First-principles data

Task: estimate the MACE-MPA-0 (machine-learned potential) result for monoclinic GaIn3BAs5 (Cm).
Answer: unit cell volume 500.8 Å³ and number of formula units Z 2